Computed values

compound & symmetry & case & functional & remark & net spin moment [μB per atom] \\
\hline
GdV3O6 & P212121 & - & r2SCAN meta-GGA & - & 0.25 \\
BiTiTeO6 & P-31c, trigonal & - & r2SCAN meta-GGA & - & 0.00 \\
VCo2Ni & R-3m, rhombohedral & - & r2SCAN meta-GGA & - & 0.28 \\
CrAsSe & Pca2_1, orthorhombic & +−+− spin arrangement & GGA-PBEsol & - & 0.00 \\
TiRuFe2 & P4/mmm & - & revTPSS & not the ground state & 1.30 \\
AlB2-type chromium diboride & - & +2.25% (11-20) biaxial strain & DFT-LDA & - & 0.37 \\
TaCrPt6 & P-6m2, hexagonal & - & GGA-PBEsol & doubtful: two programs disagree under PBEsol & 0.37 \\
Co4RhAl5 & P4/mmm, tetragonal & - & r2SCAN meta-GGA & - & 0.00 \\
SrMg30CoO32 & P4/mmm, tetragonal & - & r²SCAN+U & - & 0.05 \\
PuRh2Si2 & I4/mmm, tetragonal & +3% (100) biaxial strain & rVV10 & not the ground state & 1.08 \\
Sr4As2O & I4/mmm & - & r²SCAN+rVV10 & - & 0.00 \\
Co5Al4Ge & R-3m, rhombohedral & - & r2SCAN meta-GGA & - & 0.00 \\
K3PuF6 & P2_1/c, monoclinic & - & r2SCAN meta-GGA & - & 0.50 \\
CrN6H18I7 & C2/m & - & r²SCAN+U+rVV10 & - & 0.09 \\
CoIn & Pm-3m, cubic & in the unit cell of RhIn & WC & - & 0.29 \\
CsAgNpS3 & Cmcm, orthorhombic & - & r²SCAN+rVV10 & - & 0.50 \\